Fe1 Ni1 O6 Te1 in P4_2nm, tetragonal; r2SCAN+U; phonon band centre 383 cm-1; Debye temperature from the mean lattice vibrational frequency 735 K; largest gap in the vibrational density of states (VDOS) 40 cm-1; vibrational energy at 0 K 71.2 meV atom⁻¹; constant-volume specific heat capacity at 298 K 0.494 J g⁻¹ K⁻¹
BaB6 in Pm-3m, neutral Ba vacancy, Ba-rich; r2SCAN; formation energy before geometry optimization 6.27 eV; variation of the total magnetic moment 0.0 μB
I1 K1 O6 Sr2 in R-3, rhombohedral; r2SCAN+D4 (remark: without LO-TO splitting); ω_max(Γ) 719 cm-1
TixTa1−xC (x = 0.233) in Fm-3m, cubic, statistically disordered mixed crystal; r2SCAN; mixing enthalpy -42.8 meV atom⁻¹; Ω (regular solution model) -0.478 eV per shared site; calculated density 12.33 g/cm^3; deviation from Vegard's law, (V − V_Vegard)/V_Vegard 0.3 %